| compound | symmetry | method | largest minus intermediate principal index of refraction |
|---|---|---|---|
| BrCl2Ir | C2/m | derived from perturbation theory for the dielectric response (r²SCAN) | 0.063 |